DFT results

Formula  Space group  Functional  Remark  Bulk/shear modulus ratio  Speed of longitudinal sound waves [km s⁻¹]  Transverse sound velocity [km s⁻¹]  Mean sound speed [km s⁻¹]  Characteristic Debye temperature Θ [K]  Minimum lattice thermal conductivity κ_min [W m-1 K-1]
Sr2YCo2GaO7  Ima2, No. 46  r2SCAN+U  -  2.46  5.66  2.90  3.25  408  1.1
RhIrO4  Cmmm, No. 65  r2SCAN  metallic, and in good metals electrons carry most of the heat  2.60  6.66  3.36  3.77  512  1.6
NiTeSe4  C2/m, No. 12  r2SCAN+rVV10  metallic, and in good metals electrons carry most of the heat  3.00  3.10  1.49  1.68  176  0.42
CF4 (carbon tetrafluoride)  C2/c, No. 15  r2SCAN+rVV10  -  1.86  2.66  1.49  1.66  216  0.60
Hf2Zr2N3  C2/m, No. 12  r2SCAN  metallic, and in good metals electrons carry most of the heat  1.87  6.08  3.40  3.78  472  1.3
NiCoV4O12  P1, No. 1  r2SCAN+U  -  1.97  5.62  3.09  3.45  434  1.2
PbZnF6  R-3, No. 148  r2SCAN  -  1.11  3.13  2.00  2.20  273  0.69
MnNi4Ge  C2/m, No. 12  r2SCAN  metallic, and in good metals electrons carry most of the heat  2.55  5.68  2.88  3.23  428  1.3
Ta4Nb3Mn  P4/mmm  r2SCAN  metallic, and in good metals electrons carry most of the heat  3.45  4.63  2.12  2.39  276  0.74
zircon-type lutetium orthovanadate  -  r2SCAN  -  2.60  6.02  3.04  3.41  434  1.2
AgZnIn2  Amm2, No. 38  r2SCAN  metallic, and in good metals electrons carry most of the heat  2.90  3.27  1.59  1.78  193  0.47
La6Sb2AsSe3  C2/m, No. 12  r2SCAN+rVV10  metallic, and in good metals electrons carry most of the heat  1.79  4.32  2.45  2.72  259  0.52
Nb3V3Sb2  R32, No. 155  r2SCAN  metallic, and in good metals electrons carry most of the heat  2.16  5.89  3.15  3.52  410  1.0
Mg17Ga12  I-43m, No. 217  r2SCAN  metallic, and in good metals electrons carry most of the heat  2.46  4.61  2.37  2.65  295  0.72
NaAlMo2O8 (sodium aluminum molybdate)  C2/c, No. 15  r2SCAN  -  1.88  4.56  2.54  2.83  350  0.92
Cs2Zr(PO4)2  P-3m1, No. 164  r2SCAN  -  2.66  4.72  2.36  2.65  297  0.74